Simulation summary

[DFT (r2SCAN)] CaLaPtCu (Amm2): mean atoms-in-molecules (AIM) charge on Ca = 1.34 e, mean atoms-in-molecules (AIM) charge on La = 1.39 e, mean atoms-in-molecules (AIM) charge on Pt = -1.76 e, mean atoms-in-molecules (AIM) charge on Cu = -0.97 e
[DFT (r2SCAN)] Cu6GeNbS8 (P63mc): mean atoms-in-molecules (AIM) charge on Cu = 0.54 e, mean atoms-in-molecules (AIM) charge on Ge = 1.32 e, mean atoms-in-molecules (AIM) charge on Nb = 1.72 e, mean atoms-in-molecules (AIM) charge on S = -0.79 e
[r2SCAN+rVV10] NiIn2SnTe (P4/mmm): mean atoms-in-molecules (AIM) charge on Ni = -0.63 e, mean atoms-in-molecules (AIM) charge on In = 0.51 e, mean atoms-in-molecules (AIM) charge on Sn = 0.50 e, mean atoms-in-molecules (AIM) charge on Te = -0.89 e
[DFT (r2SCAN)] AgSnSe2 (silver tin diselenide) (P4/mmm): mean atoms-in-molecules (AIM) charge on Ag = 0.41 e, mean atoms-in-molecules (AIM) charge on Sn = 1.06 e, mean atoms-in-molecules (AIM) charge on Se = -0.74 e
[DFT (r2SCAN)] CaRhIrSn2 (P4/nmm): mean atoms-in-molecules (AIM) charge on Ca = 1.47 e, mean atoms-in-molecules (AIM) charge on Rh = -0.81 e, mean atoms-in-molecules (AIM) charge on Ir = -1.56 e, mean atoms-in-molecules (AIM) charge on Sn = 0.45 e
[DFT (r2SCAN)] TlCaZrF7 (Cmcm): mean atoms-in-molecules (AIM) charge on Tl = 0.92 e, mean atoms-in-molecules (AIM) charge on Ca = 1.70 e, mean atoms-in-molecules (AIM) charge on Zr = 2.89 e, mean atoms-in-molecules (AIM) charge on F = -0.79 e
[r2SCAN+rVV10] PbC10N2H8Br2 (C2/m): mean atoms-in-molecules (AIM) charge on N = -1.34 e, mean atoms-in-molecules (AIM) charge on H = 0.09 e, mean atoms-in-molecules (AIM) charge on Pb = 1.24 e, mean atoms-in-molecules (AIM) charge on C = 0.20 e, mean atoms-in-molecules (AIM) charge on Br = -0.65 e
[DFT (r2SCAN)] Ca2Pd4Ga3 (Cmce): mean atoms-in-molecules (AIM) charge on Ca = 1.39 e, mean atoms-in-molecules (AIM) charge on Pd = -0.84 e, mean atoms-in-molecules (AIM) charge on Ga = 0.20 e
[r2SCAN+rVV10] Rb3CuS2 (R-3c): mean atoms-in-molecules (AIM) charge on Rb = 0.78 e, mean atoms-in-molecules (AIM) charge on Cu = 0.17 e, mean atoms-in-molecules (AIM) charge on S = -1.26 e
[DFT (r2SCAN)] La2Zn3InAl4 (P-4m2): mean atoms-in-molecules (AIM) charge on La = 1.38 e, mean atoms-in-molecules (AIM) charge on Zn = -1.30 e, mean atoms-in-molecules (AIM) charge on In = -1.04 e, mean atoms-in-molecules (AIM) charge on Al = 0.55 e
[DFT (r2SCAN)] ScInSn (P21/c): mean atoms-in-molecules (AIM) charge on Sc = 1.39 e, mean atoms-in-molecules (AIM) charge on In = -0.31 e, mean atoms-in-molecules (AIM) charge on Sn = -1.08 e
[r2SCAN+rVV10] Bi4As3Se (Pm): mean atoms-in-molecules (AIM) charge on Bi = 0.67 e, mean atoms-in-molecules (AIM) charge on As = -0.65 e, mean atoms-in-molecules (AIM) charge on Se = -0.74 e